Simulation summary

r²SCAN + spin-orbit coupling gives free carriers (electrons) in CaMgO7P2 [P-1] a Seebeck coefficient S at T = 600 K and doping concentration 1e+18 cm⁻³ of -495 uV/K, a Seebeck coefficient S at T = 600 K and doping concentration 1e+19 cm⁻³ of -299 uV/K and a Seebeck coefficient S at T = 600 K and doping concentration 1e+20 cm⁻³ of -125 uV/K.
r²SCAN + spin-orbit coupling predicts that holes in BiO4Y [I41/a] (remark: The undoped crystal's own electrons and holes change the coefficient by 10 μV/K or more up to 10¹⁸ per cm³ at 900 K, and the second set's often at heavier doping and lower temperature too. Those values hang on the gap, and on giving electrons and holes the same relaxation time. r2SCAN usually makes a gap too narrow. HSE06 gives these bands a gap of 2.52 eV) has a Seebeck coefficient S at T = 600 K and doping concentration 1e+18 cm⁻³ of 872 uV/K, a Seebeck coefficient S at T = 600 K and doping concentration 1e+19 cm⁻³ of 674 uV/K, a Seebeck coefficient S at T = 600 K and doping concentration 1e+20 cm⁻³ of 475 uV/K and a Seebeck coefficient S at T = 600 K and doping concentration 1e+21 cm⁻³ of 277 uV/K.